Simulation summary

When ScNi2Ge3 in #139 is calculated with PBEsol+DMFT, the Sommerfeld coefficient γ is 8.040 mJ/(mol K²).
When Co4CN in #43 is calculated with PBEsol+DMFT, the Sommerfeld coefficient γ is 17.832 mJ/(mol K²).
We ran PBEsol+DMFT on Hf5Mo4Fe in #123 and found that its Sommerfeld coefficient γ is 39.15 mJ/(mol K²).
When Co2Fe5Pd in Imm2 is calculated with PBEsol+DMFT, the Sommerfeld coefficient γ is 118.64 mJ/(mol K²).
We ran PBEsol+DMFT on Ta3Mo3Pt2 in #155 and found that its Sommerfeld coefficient γ is 19.224 mJ/(mol K²).
We ran PBEsol+DMFT on Ti2ZnAl3 in #194 and found that its Sommerfeld coefficient γ is 11.490 mJ/(mol K²).
When CrIr3 in #221 (+0.75% shear, axes [110] and [001]) is calculated with PBEsol+DMFT, the Sommerfeld coefficient γ is 16.188 mJ/(mol K²).
We ran PBEsol+DMFT on Co2Sn3 in #194 and found that its Sommerfeld coefficient γ is 10.810 mJ/(mol K²).
When LaCoSi3 in #42 is calculated with PBEsol+DMFT, the Sommerfeld coefficient γ is 5.015 mJ/(mol K²).
When HfTaTi2N4 in #139 is calculated with PBEsol+DMFT, the Sommerfeld coefficient γ is 8.960 mJ/(mol K²).
When PtVMoS6 in #8 is calculated with PBEsol+DMFT, the Sommerfeld coefficient γ is 8.514 mJ/(mol K²).
We ran PBEsol+DMFT on FeCo2In4 in #139 and found that its Sommerfeld coefficient γ is 31.542 mJ/(mol K²).
We ran PBEsol+DMFT on TaRu3Co2 in #187 and found that its Sommerfeld coefficient γ is 44.250 mJ/(mol K²).
We ran PBEsol+DMFT on YNiB2 in #38 and found that its Sommerfeld coefficient γ is 7.236 mJ/(mol K²).
We ran PBEsol+DMFT on TiTaGe in #129 and found that its Sommerfeld coefficient γ is 4.926 mJ/(mol K²).
When VPd3 in Pm-3m (+2.25% uniaxial strain along [111], other dimensions held) is calculated with PBEsol+DMFT (remark: not the ground state), the Sommerfeld coefficient γ is 76.48 mJ/(mol K²).
We ran PBEsol+DMFT on RuCo4NiPt2 in #166 and found that its Sommerfeld coefficient γ is 255.12 mJ/(mol K²).
When CoNiAl6 in #160 is calculated with PBEsol+DMFT, the Sommerfeld coefficient γ is 25.272 mJ/(mol K²).
We ran PBEsol+DMFT on CoPt2Ni in #166 and found that its Sommerfeld coefficient γ is 95.56 mJ/(mol K²).
We ran PBEsol+DMFT on RhPdZnAl in #99 and found that its Sommerfeld coefficient γ is 3.144 mJ/(mol K²).
We ran PBEsol+DMFT on Co in #166 and found that its Sommerfeld coefficient γ is 12.94 mJ/(mol K²). Measurements on Co (hex, P63/mmc) find a Sommerfeld coefficient of 4.7 mJ/(mol K²).
When Nb5In in P-62m (on the lattice of Zr5In) is calculated with PBEsol+DMFT, the Sommerfeld coefficient γ is 28.662 mJ/(mol K²).
We ran PBEsol+DMFT on NiCu2 in P-62m and found that its Sommerfeld coefficient γ is 5.940 mJ/(mol K²).
We ran PBEsol+DMFT on NiZn2O4 in #74 (biaxial ε_∥ = -0.75%, (010) plane) and found that its Sommerfeld coefficient γ is 14.903 mJ/(mol K²).